DFT results

At the SevenNet-l3i5 (machine-learned potential) level, CaPt$_{3}$B$_{2}$ (P6/mmm, No. 191) shows a frequency of the lowest Γ-point optical mode (negative values denote imaginary frequencies) of -174.3 cm⁻¹.
At the r²SCAN level, SnRuSbO$_{6}$ (P4$_{2}$nm, No. 102) shows a splitting between the top valence band and the next same-spin band of 0.00 eV.
At the LDA level, Cd$_{3}$ZnSe$_{3}$Te (Pm, No. 6) (remark: doubtful: it includes the strain energy of another functional's geometry) shows an E$_{form}$ of -0.49 eV atom⁻¹.
At the r2SCAN+rVV10 shifted to the HSE06 gap level, C$_{13}$H$_{17}$N$_{3}$OS (P-1, No. 2) shows a refractive index extrapolated to infinite wavelength of 1.77, an ε$_{∞}$ of 3.12, a RI at 589 nm of 1.81, a long-wavelength birefringence of 0.345, a birefringence at 589 nm of 0.406 and a ν$_{d}$ of 22.
At the r²SCAN level, Sc$_{2}$PdAl$_{3}$ (R-3m, No. 166) shows an imaginary part of the interband dielectric function at 0.5 eV of 67, an imaginary part of the interband dielectric function at 0.75 eV of 43, an imaginary part of the interband dielectric function at 1 eV of 32, an imaginary part of the interband dielectric function at 1.25 eV of 21, an imaginary part of the interband dielectric function at 1.5 eV of 26 and an imaginary part of the interband dielectric function at 2 eV of 14.
According to r²SCAN, MnCo2 (I4/mmm) has a wavelength of the dip in reflectivity of 500 nm and a reflectance R(λ$_{dip}$) of 51 %.
At the HSE06 level, Mg on Si's site next to S on O's site in α-quartz SiO2 (P3221) (remark: Mg_Si–S_O(+3) has rearranged away from the named sites; Mg_Si–S_O(+3) may not be converged; the host may rearrange around Mg_Si–S_O(+3)) shows an ε(3+/2+) − E$_{v}$ of 0.71 eV and an E$_{c}$ − ε(3+/2+) of 7.07 eV.
At the r2SCAN + SOC level, electrons in the conduction band of RbAuF$_{6}$ (R-3, No. 148) (remark: The electrons are so heavy that they may hop rather than move in bands, which the calculation assumes) shows a Seebeck coefficient (1e+18 cm⁻³ doping, 600 K) of -875 uV/K, a Seebeck coefficient (1e+19 cm⁻³ doping, 600 K) of -676 uV/K, a Seebeck coefficient (1e+20 cm⁻³ doping, 600 K) of -478 uV/K and a Seebeck coefficient (1e+21 cm⁻³ doping, 600 K) of -278 uV/K.
According to r²SCAN, NaCuF5 (C2/c) has a splitting between the top valence band and the next same-spin band of 0.13 eV.
At the HSE06 level, BaSrZrTiO$_{6}$ (F-43m, No. 216) (under uniaxial strain of +1.5% in the [001] direction) shows a calculated bandgap of 3.82 eV.
At the r²SCAN level, Fe5Co3 (R-3m) shows a spectral reflectance R(λ) at 450 nm of 52 %, a spectral reflectance R(λ) at 550 nm of 54 %, a spectral reflectance R(λ) at 633 nm of 55 % and a spectral reflectance R(λ) at 650 nm of 55 %.
At the r²SCAN level, RbLu(SeO4)2 (C2/m) shows an E$_{form}$ of -1.68 eV atom⁻¹.
At the r2SCAN+rVV10 level, Ba$_{4}$PdP (C2/m, No. 12) shows a first-neighbor distance r(Ba–P) of 3.14 Å and a first-neighbor distance r(Ba–Pd) of 3.14 Å.
According to r²SCAN, TiNb$_{14}$Al (P4/mmm, No. 123) has a ⟨V$_{Bader}$⟩(Ti) of 11.9 Å³, a ⟨V$_{Bader}$⟩(Nb) of 18.3 Å³ and a ⟨V$_{Bader}$⟩(Al) of 17.0 Å³.
At the r2SCAN+rVV10 level, K$_{2}$TaBr$_{2}$Cl$_{4}$ (C2/m, No. 12) shows an average volume per atom of 28.0 Å³/atom.
At the r²SCAN level, Sc$_{6}$RuIn$_{2}$ (P-62m, No. 189) shows an imaginary part of the interband dielectric function at 0.5 eV of 54, an imaginary part of the interband dielectric function at 0.75 eV of 47, an imaginary part of the interband dielectric function at 1 eV of 30, an imaginary part of the interband dielectric function at 1.25 eV of 22, an imaginary part of the interband dielectric function at 1.5 eV of 17 and an imaginary part of the interband dielectric function at 2 eV of 12.
At the r²SCAN level, SrAgAl2 (Cmcm) shows a C11 of 116 GPa, a C12 of 26.7 GPa, a C13 of 43.5 GPa, a C22 of 73.7 GPa, a C23 of 12.6 GPa and a C33 of 92.0 GPa.
At the r2SCAN+rVV10 with HSE06 band edges level, a H interstitial (H$_{\mathrm{i}}$) in Te$_{2}$SO$_{7}$ (Pmn2$_{1}$, No. 31) (remark: The perfect crystal gains by a distortion that a defect or a carrier set off in another calculation, so it is probably unstable at 0 K, and these numbers are for the undistorted form) shows a ZPL position for hole capture by a center of charge -1 of 2.88 eV and a lattice relaxation energy for hole capture by the -1 charge state of 2.56 eV.
According to r2SCAN+rVV10, BaUCuAs$_{3}$ (Cmcm, No. 63) has a ⟨V$_{Bader}$⟩(Ba) of 27.1 Å³, a ⟨V$_{Bader}$⟩(U) of 20.0 Å³, a ⟨V$_{Bader}$⟩(Cu) of 14.6 Å³ and a ⟨V$_{Bader}$⟩(As) of 29.2 Å³.
At the r2SCAN with HSE06 band edges level, a Mn-on-Li substitution (MnLi) in lithiowodginite (LiTa$_{3}$O$_{8}$) (remark: further charges may be stable) shows a luminescence band width at 300 K for capture of an electron by the defect with charge +2 of 0.71 eV.
According to r2SCAN + SOC, p-type conduction in Ag$_{2}$BeSiTe$_{4}$ (I-4, No. 82) has a Seebeck coefficient (1e+18 cm⁻³ doping, 300 K) of 375 uV/K, a Seebeck coefficient (1e+19 cm⁻³ doping, 300 K) of 199 uV/K, a Seebeck coefficient (1e+20 cm⁻³ doping, 300 K) of 94 uV/K and a Seebeck coefficient (1e+21 cm⁻³ doping, 300 K) of 40 uV/K.
At the r2SCAN+rVV10 level, La$_{2}$YSb$_{3}$ (Immm, No. 71) shows a first-neighbor distance r(Y–Sb) of 3.14 Å and a first-neighbor distance r(La–Sb) of 3.22 Å.
According to OFR2, La2ZnIrO6 (P21/c) (at 7.5 GPa) has a magnetic moment of 0.10 μB per atom.
At the r2SCAN+rVV10 with HSE06 band edges level, P-4m2 AlInP2(112) [zincblende (110)] on Fm-3m Li2S(110) shows an E$_{v}$(film) - E$_{v}$(substrate) of 1.63 eV and an E$_{c}$(film) - E$_{c}$(substrate) of -0.506 eV.
At the r2SCAN+rVV10 level, InBS$_{3}$ (C2/c, No. 15) shows a density of 3.76 g/cc, a signed distance to the hull of all other phases (positive above) of 31 meV atom⁻¹ and an atomisation energy per atom of 4.23 eV atom⁻¹.
At the r2SCAN with HSE06 band edges level, a H interstitial (H$_{\mathrm{i}}$) in Cu$_{6}$As$_{4}$S$_{9}$ (P1, No. 1) (growth conditions most conducive to defect formation) shows a formation energy in the +1 charge state with the Fermi level at the valence band maximum of 1.15 eV and a formation energy in the -1 charge state with the Fermi level at the valence band maximum of 1.90 eV.
According to r²SCAN, Sr3Cu3(PO4)4 (C2/c) has an E$_{form}$ of -2.43 eV atom⁻¹.
According to r²SCAN, monoclinic SiP$_{2}$O$_{7}$ has a Si RMS displacement per axis at 0 K of 0.040 Å, a P RMS displacement per axis at 0 K of 0.036 Å and an O RMS displacement per axis at 0 K of 0.053 Å.
At the r²SCAN level, ZrPt$_{2}$Ga (P6$_{3}$/mmc, No. 194) shows a calculated bandgap of 0.00 eV.
According to r²SCAN, AuSn$_{2}$As (R-3m, No. 166) has an imaginary part of the interband dielectric function at 3 eV of 10 and an imaginary part of the interband dielectric function at 5 eV of 3.1.
At the r²SCAN level, TiMo2Ga (Ama2) shows a CIE L* of 80, a CIELAB red-green coordinate a* of 2, a b* coordinate in CIELAB colour space of -1 and a C* (CIELAB color) of 3.
At the LDA level, LaNiIrGaGe (P4/nmm, No. 129) shows a density of 10.23 g/cc, a signed distance to the hull of all other phases (positive above) of 30 meV atom⁻¹ and an electronic density of states at the Fermi level N(E$_{F}$) of 0.79 per eV per atom.